Simulation summary

When orthorhombic As2SO6(001) with an orthorhombic GeSe(100) overlayer is calculated with r2SCAN+rVV10 with HSE06 band edges, the band offset VBM(GeSe) − VBM(As2SO6) is 3.00 eV and the band offset CBM(GeSe) − CBM(As2SO6) is -1.39 eV. We ran r2SCAN+rVV10 on rhombohedral PdCoO2(0001) on an orthorhombic MgTi2O5(001) substrate and found that its shortest interfacial contact distance is 1.98 Å and its dipole-induced potential shift at the interface is -0.08 eV. When Ga2BiAs [I-42d] is calculated with r2SCAN+rVV10, the ε_2^inter(3 eV) is 13 and the ε_2^inter(5 eV) is 9.9. We ran DFT (r2SCAN) on Ti3Ta2B6 [Cmmm] and found that its bulk modulus B is 260 GPa. We ran r2SCAN+rVV10 on tetragonal In(101) on a rhombohedral CuAlO2(01-12) substrate and found that its shortest interfacial contact distance is 2.57 Å and its dipole-induced potential shift at the interface is 0.366 eV. We ran r2SCAN + SOC on BaAg2SiSe4 [I222] (remark: The undoped crystal's own electrons and holes change the coefficient by 10 μV/K or more up to 10¹⁸ per cm³ at 900 K, and the second set's often at heavier doping and lower temperature too. Those values hang on the gap, and on giving electrons and holes the same relaxation time. r2SCAN usually makes a gap too narrow. HSE06 gives these bands a gap of 1.23 eV) and found that its Seebeck coefficient S (undoped, DOS scattering, 600 K) is -360 uV/K and its Seebeck coefficient S (undoped, DOS scattering, 900 K) is -214 uV/K. When Ti5In3 [Cmmm] is calculated with DFT (r2SCAN) (remark: metallic, and in good metals electrons carry most of the heat), the K/μ is 2.10, the longitudinal wave velocity is 5.07 km s⁻¹, the transverse elastic wave velocity v_t is 2.74 km s⁻¹, the average elastic wave velocity v_m is 3.06 km s⁻¹, the T_Debye is 341 K and the κ_L,min is 0.83 W/m-K. When Sr2Cu3Zn2 [C2/m] is calculated with DFT (r2SCAN), the partial DOS of Sr 4d states at E_F per eV and Sr atom is 0.75, the partial DOS of Cu 3d states at E_F per eV and Cu atom is 0.080 and the partial DOS of Zn 3d states at E_F per eV and Zn atom is 0.010.